DFT results

Crystal; Symmetry; Case; Theory; Remark; Result
ZrCuAl; Imma; -; r²SCAN; -; bulk modulus K 127 GPa
cubic perovskite CsMgF₃; -; -; r²SCAN; -; highest polar LO phonon frequency 436 cm^-1
Sr₂ZrIrO₆; I4/m, #87; -; r²SCAN; -; net magnetization 0.10 μ_B/atom
Ti₅Mg₂; C2/m, #12; +2.25% [010] uniaxial strain; r²SCAN; -; "DOS within ~0.2 eV of E_F 1.238 states/eV per atom; total energy per atom referenced to zero strain 1.321 meV per atom; σ (uniaxial, tension positive) 1.294 GPa"
wurtz-stannite Cu₂CdSiS₄; -; Cd-on-Cu antisite defect; HSE; further charges may be stable; "donor level (+/0) above E_v 2.30 eV; donor level (+/0) below E_c 0.04 eV"
Fe₂CoRh; P4/mmm, #123; -; r²SCAN; -; "G 94.2 GPa; Young's modulus 245 GPa; lateral contraction ratio ν 0.30; mass density 9.14 g/cc; bulk modulus (K) 203 GPa; universal anisotropy index (5G_V/G_R + K_V/K_R − 6) 0.86"
Tl₃VSe₄; I-43m, #217; -; r2SCAN+rVV10; -; m_e* 2.00 m_e
FeIn2SnO6; P1; -; r2SCAN+U; -; bulk modulus K 170 GPa
VF₂; P2/m, #10; temperature: 300; Boltzmann equation in PET-OMat, on a structure that the potential relaxed and DFT didn't; -; "relative coherence contribution to the lattice thermal conductivity at room temperature (BTE, machine-learned potential) 4.00 %; proportion of heat-carrying phonon scattering due to 4-phonon interactions at room temperature (Peierls-Boltzmann equation, machine-learning force field) 9.0 %; cutoff MFP giving half of the total lattice thermal conductivity at room temperature by the BTE with a machine-learned force field 24.4 nm; 300 K lattice thermal conductivity (LTC) along a from the Peierls–Boltzmann equation using a machine-learned potential 6.70 W/m·K; MLIP-BTE κ_l ∥ b at room temperature 21.82 W/m·K; c-axis lattice thermal conductivity at room temperature from the Boltzmann transport equation with a machine-learned potential 6.96 W/m·K"
Sr₂AsCl; R-3m, #166; -; GGA-PBEsol; -; calculated E_gap 1.22 eV
RbGaTe2; I4/mcm; -; r2SCAN+rVV10; -; "occupied Te 5s band centre relative to the VBM -10.27 eV; Te 5p electron count per atom (filled states) 4.6; occupied Te 5p band centre relative to the VBM -1.61 eV"
Mo0.75Pt0.25S2; R3m; random alloy; r2SCAN+rVV10; The cell didn't keep the structure that is given, since its atoms lie 0.32 Å (rms) from their sites, so its values are those of a distorted form; mean absolute spin magnetic moment within Mo atomic spheres 0.09 μ_B